Within an independent-particle absorption spectrum (PBE, shifted to HSE06's gap), La1 N2 Nb1 S1 (space group #99) (gap: HSE06, wavelength: 589, thickness: 500) (remark: on HSE06's gap) is found to have an α at λ = 589 nm of 7.65 per μm and a maximum theoretical power conversion efficiency (PCE) of a solar absorber layer 500 nm thick of 23.3 %.